Calculated properties

MoO2I2 in No. 15 | rVV10 | lowest zone-centre optic mode frequency (negative when imaginary): 40.17 cm⁻¹
V4SrO9 in No. 85 | r2SCAN+U | paramagnetic Curie–Weiss temperature: -3.2 K
C10H13NO2S in P-1 | r2SCAN+rVV10 | principal EFG component Vzz at the N site: -9.85 ×10²¹ V/m² | η of the EFG at N: 0.35 | N quadrupolar coupling magnitude: 4.87 MHz | highest-frequency N NQR line: 4.08 MHz | principal EFG component Vzz at the S site: 3.11 ×10²¹ V/m² | η of the EFG at S: 0.36
Co2SrGeN in No. 63 | r²SCAN | principal EFG component Vzz at the Sr site: -4.42 ×10²¹ V/m² | η of the EFG at Sr: 0.06 | Sr quadrupolar coupling magnitude: 32.6 MHz | highest-frequency Sr NQR line: 5.43 MHz | principal EFG component Vzz at the Co site: 6.26 ×10²¹ V/m² | η of the EFG at Co: 0.33
Ge2Te3 in P1 | derived from AMSET without the carriers' screening of phonons (r2SCAN's bands fitted to HSE06's, with spin-orbit coupling), and from the phonons' Boltzmann equation (r2SCAN+rVV10) | figure of merit zT at 600 K and optimal electron doping, with κl scaled from its 300 K value: 1.21
SnMgCaCl6 in No. 163 | r2SCAN+rVV10 | E_form: -2.05 eV per atom
Ti3Sr2BaO9 in No. 123 | HSE06 | calculated smallest direct gap: 3.444 eV
AgNi2Mg3 in No. 123 | r²SCAN | width of the hyperbolic region: 0.00 eV | mean imaginary part of the interband dielectric function from 800 to 2500 nm: 34